HSE06 gives AuCuIn₂Te₄ in I-42m a cell volume V of 507.8 Å³ and a number of formula units Z of 2.
r2SCAN+rVV10 predicts that Zn4SeS3 in P3m1 has a conventional cell volume of 160.9 Å³, a number of formula units Z of 1 and a volume per atom of 20.11 Å³.